- Ca-Pt-Au compound Ca5Pt4Au (P4/mmm), (100) surface, top layer Au (out of Pt4Au), then 5 Ca: r²SCAN E_vac − EF 3.40 eV